{"compound": "Y₂MgSe₃", "space_group": "I4/mmm", "method": "r2SCAN meta-GGA", "λ_dip (reflectance) [nm]": 480, "reflectance at the dip [%]": 12}